Calculated properties

r2SCAN+rVV10 predicts that NiSe in #216 has a magnetic moment per formula unit of 0.00 μB.
r²SCAN predicts that Ti₄Nb₅O₉ in #47 has a net moment per formula unit of 0.00 μB.
r²SCAN gives LuCoSi in #62 a net magnetic moment of 0.00 μB/formula unit.
r²SCAN gives KNaLaNbO₅ in #129 a net magnetic moment of 0.00 μB per formula unit.
HSE06+D3 gives (NH₄)₂HgCl₄ in #64 a total magnetic moment of 0.00 μB per formula unit.
r2SCAN+D4 gives BiIrOS₂ in #62 a magnetic moment per formula unit of 0.00 μB.
PBEsol predicts that CoCu in #194 (remark: another spin order may be lower) has a net moment m per formula unit of 1.54 μ_B.
LDA gives TiN in #187 a magnetic moment per formula unit of 0.17 μB.
r²SCAN predicts that TiFeCoSi in P4/nmm has a magnetic moment per formula unit of 1.0 μB.
r²SCAN predicts that Ta₃NbN₄ in #189 has a net moment m per formula unit of 0.00 μ_B.
SCAN+rVV10 gives Sc₂IrCo in #225 (remark: other calculations of this phase find no net moment) a magnetic moment per formula unit of 0.59 μB.
r2SCAN+rVV10 gives InSiTe3 in P-31m a total magnetic moment of 0.00 μB per formula unit.